Simulation summary

- β-cadmium uranate: r2SCAN+rVV10 net spin moment 0.00 μB/atom